[the study of adsorption in HSE06 (starting from r2SCAN's structures)] rhombohedral potassium niobium molybdenum oxide (KNb3Mo2O14) (R-3m), (0001) slab, slab: large: adsorption energy E_ads of OH calculated with the HSE06 hybrid functional = 2.57 eV